Sr3In2Ga9 (space group #71) by r²SCAN → reflectance (450 nm) 65 %, reflectance (550 nm) 62 %, reflectance (633 nm) 61 %, reflectance (650 nm) 60 %
CuSn3Zn2O6 (space group Cmm2) by r2SCAN+D3(BJ) → formation energy -1.17 eV/atom